Simulation summary

According to SevenNet-l3i5 (machine-learned potential), Zr4C3N (R-3m) has a unit-cell volume (hexagonal axes) of 311.7 Å³ and a number of formula units Z of 3.
According to HSE06 hybrid DFT, VTlN2 (Fd-3m) has a unit-cell volume of 548.2 Å³ and a number of atoms in the cell of 32.
At the r2SCAN meta-GGA level, BaVO6As (P21/c) shows a unit-cell volume of 523.1 Å³, a number of atoms in the cell of 36 and a volume per atom of 14.53 Å³.
At the r2SCAN meta-GGA level, barium metatantalate (Pmma) shows a unit-cell volume (18 atoms) of 254.2 Å³.
According to r2SCAN meta-GGA, CuNaKS2 (Cmc21) has a unit-cell volume (Z = 4) of 440.1 Å³.
At the PET-OMat-S (machine-learned potential) level, InKO2 (R3m) shows a unit-cell volume (hexagonal axes, Z = 3) of 182.7 Å³.
According to AM05, In5NSb4 (R3m) has a unit-cell volume (hexagonal axes) of 927.1 Å³ and a number of formula units Z of 3.
According to r2SCAN+rVV10, RhNaF4 (Cmmm) has a unit-cell volume (Z = 2) of 154.9 Å³.